Ca2Fe2TaN5 (space group P21) by hybrid DFT (HSE06) -> unit cell volume 283.0 Å³, number of formula units Z 2, volume per atom 14.15 Å³
wurtzite MgTe (space group P63mc) by DFT (PBE) -> unit-cell volume 137.8 Å³, number of atoms in the cell 4
Bi2ScAlO6 (space group R3) by DFT (PBEsol) -> unit cell volume (hexagonal axes, 30 atoms) 367.3 Å³
KXe34Cl (space group P-6m2) by rev-vdW-DF2 -> unit-cell volume (Z = 1) 2039 Å³, volume per atom 56.64 Å³
ZrTa2SnC2 (space group P-6m2) by DFT (r2SCAN) -> unit cell volume 365.3 Å³, number of formula units Z 4
Cu3AsSe4 (space group P-43m) by DFT (PBEsol) -> unit cell volume 169.2 Å³, number of formula units Z 1
SrHgPb (space group P63mc) by DFT (PBE) -> cell volume 189.7 Å³, number of atoms in the cell 6
RbNaO2 (space group Pmmn) by MACE-MPA-0 (machine-learned potential) -> unit cell volume 440.9 Å³, number of formula units Z 6
m = 4 monophosphate tungsten bronze W2O4(PO4) by DFT (r2SCAN) -> cell volume 612.5 Å³, number of atoms in the cell 44, volume per atom 13.92 Å³
InAlAsSb (space group Pmm2) by DFT (PBE) -> cell volume V 117.9 Å³, number of formula units Z 1, volume per atom 29.47 Å³
Sc5Bi2 (space group Cmcm) by r2SCAN+rVV10 -> conventional cell volume (Z = 4) 681.8 Å³
ThPtIn (space group Pnma) by DFT (r2SCAN) -> unit cell volume 282.4 Å³, number of formula units Z 4